Simulation summary

BaOsO3 (Pm-3m) by r²SCAN => volume of the unit cell (5 atoms) 65.30 Å³
ZnPbZr2S6 (No. 25) by r²SCAN => conventional cell volume (Z = 1) 273.4 Å³
Al3In3P2As3Sb (No. 25) by OFR2 => volume of the unit cell 303.5 Å³, number of formula units Z 1, volume per atom 25.29 Å³
MoReSe4 (No. 187) by PBE+D3(BJ) => unit cell volume 116.5 Å³, number of atoms in the cell 6